Simulation summary

Q: What does r²SCAN+U give for K2GaPuBr6 (space group P2_1/c)?
A: The spontaneous magnetization is 0.16 T.

Task: estimate the r²SCAN+SOC result for HfSc2Ru2Ga (space group I4/mmm).
Answer: E_form -0.7 eV/atom